Computed values

CoAm2O4 (P-1)
functional: r²SCAN+U
net magnetic moment per f.u.: 9.41 μ_B

FeNi (R3̄m)
functional: GGA-PBE
net magnetic moment per f.u.: 3.15 μ_B

SrCuFeCoF₈ (Cmm2)
functional: r²SCAN
remark: another spin order may be lower
net magnetic moment per f.u.: 8.00 μ_B

NpCo₂ (Fd3̄m)
functional: PBEsol+SOC
remark: doubtful: a missing or small moment may come from starting with too little spin, or none
net magnetic moment per f.u.: 0.00 μ_B

CoSn(BO₃)₂ (R3̄)
functional: r²SCAN+U
remark: the magnetic order is undecided
net magnetic moment per f.u.: 3.0 μ_B

Ti6Mn4FeRu (I4/mmm)
functional: PBEsol+SOC
remark: another spin order may be lower
net magnetic moment per f.u.: 2.03 μ_B

Co₅Ni (Pm)
functional: WC
remark: another spin order may be lower
net magnetic moment per f.u.: 8.57 μ_B

ZrPo₂Te₃ (Cmcm)
functional: r²SCAN+D4
net magnetic moment per f.u.: 0.00 μ_B